Simulation summary

## Cs2TiWN4 (I-4)
r2SCAN meta-GGA results
volume of the conventional unit cell: 323.8 Å³
number of atoms in the cell: 16

## Hg2Mo3I7Cl (P-1)
r²SCAN+rVV10 results
conventional cell volume (26 atoms): 870.7 Å³
volume per atom: 33.49 Å³

## cubic Rb2WBr6 (Fm-3m)
HSE06 hybrid DFT results
conventional cell volume: 1201 Å³
number of atoms in the cell: 36

## KLiSeO4 (I-4m2)
r2SCAN meta-GGA results
unit cell volume: 981.5 Å³
number of atoms in the cell: 42

## monoclinic NaGaHfTe4 (Cm)
r2SCAN meta-GGA results
cell volume V: 453.2 Å³
number of formula units Z: 2

## monoclinic Hg5Cl4 (C2/m)
r²SCAN+rVV10 results
unit cell volume: 478.4 Å³
number of atoms in the cell: 18
volume per atom: 26.58 Å³

## Rb7Th2Se9 (P2/m)
r2SCAN meta-GGA results
unit-cell volume (Z = 2): 1335 Å³
volume per atom: 37.07 Å³

## CaPt4In2Sn (R-3m)
HSE06 hybrid DFT results
unit cell volume (hexagonal axes, 24 atoms): 446.3 Å³
volume per atom: 18.59 Å³

## monoclinic Sr2ZnNbO6 (P2_1/c)
r2SCAN meta-GGA results
cell volume V (20 atoms): 251.6 Å³
volume per atom: 12.58 Å³

## monoclinic Ag2Sc2S3Se (C2)
PET-MAD-S 1.6 (machine-learned potential) results
cell volume V: 399.9 Å³
number of atoms in the cell: 16
volume per atom: 24.99 Å³

## Na11Li5Ba14N6 (F-43m)
r2SCAN meta-GGA results
unit cell volume: 5684 Å³
number of atoms in the cell: 144
volume per atom: 39.47 Å³

## orthorhombic ZrSiO4 (Cmmm)
rigid-ion Morse (force field) results
unit cell volume (Z = 2): 126.2 Å³
volume per atom: 10.52 Å³

## orthorhombic Ca2SrCuO4 (Cmmm)
DFT (PBEsol) results
cell volume V (16 atoms): 226.6 Å³

## cubic K2NaSb (F-43m)
r²SCAN+rVV10 results
volume of the unit cell (16 atoms): 517.4 Å³

## orthorhombic Cu2CoAuP2 (Pmn2_1)
DFT (PBE) results
volume of the unit cell (12 atoms): 172.3 Å³

## orthorhombic SmVO3
r²SCAN+U results
unit cell volume (20 atoms): 233.6 Å³